| Compound | Space group | System | Theory | Remark | Result |
|---|---|---|---|---|---|
| orthorhombic KLaSnSe3 | Pnma, #62 | - | r²SCAN | - | electron effective mass 0.36 m_0 |
| monoclinic CsAsF4 | P21, #4 | - | r²SCAN | - | formation energy -2.57 eV/atom |
| LaYCCl2 | P3m1 | - | HSE06+D3 | - | calculated band-gap energy 1.42 eV |
| rhombohedral SiC4 | R3m, #160 | -2% biaxial strain in the (0001) plane | PBE | - | E_strained − E_unstrained 14.97 meV atom⁻¹; average in-plane stress (tensile positive) -16.09 GPa |
| triclinic LuSc2Te2Br5 | P-1, #2 | - | r²SCAN+D4 | - | formation energy -1.80 eV/atom |
| hexagonal TiTcC2 | P63/mmc, #194 | - | r²SCAN | - | V/N 9.9 Å^3/atom |
| monoclinic La2ReO6 | P21/c, #14 | - | r²SCAN | the magnetic order is undecided | magnetization M 0.11 μB per atom |
| tetragonal MoAl2 | P4/mmm, #123 | -0.75% biaxial strain in the (001) plane | LDA | - | density of electronic states g(E) within roughly 0.2 eV on either side of the Fermi level 0.506 states/eV per atom; ⟨v_F⟩ 4.307 10⁵ m/s |